{"formula": "BaHgAl", "sg": "Pnma", "xc": "LDA", "conventional cell volume (12 atoms) [Å³]": 311.5}
{"formula": "K2MgBr4", "sg": "I4/mmm, No. 139", "xc": "r2SCAN", "conventional cell volume (14 atoms) [Å³]": 456.8}
{"formula": "PdIn2Cu3Sn2", "sg": "Pm, No. 6", "xc": "PBE", "conventional cell volume (8 atoms) [Å³]": 154.8}
{"formula": "NaCa4B3N6", "sg": "Im-3m", "xc": "SG4", "conventional cell volume (28 atoms) [Å³]": 371.7, "volume per atom [Å³]": 13.28}
{"formula": "CeInGa2I6", "sg": "R3, No. 146", "xc": "r²SCAN+U", "conventional cell volume (hexagonal axes) [Å³]": 1324, "number of formula units Z": 3}
{"formula": "MoFe7As16", "sg": "P2/m, No. 10", "xc": "r2SCAN", "conventional cell volume (Z = 1) [Å³]": 380.6, "volume per atom [Å³]": 15.86}
{"formula": "ZnGePAs", "sg": "I212121, No. 24", "xc": "PET-OMAD-S (machine-learned potential)", "conventional cell volume [Å³]": 335.9, "number of atoms in the cell": 16}
{"formula": "Na2LiTl2", "sg": "I4/mmm, No. 139", "xc": "PBE", "conventional cell volume (10 atoms) [Å³]": 273.4}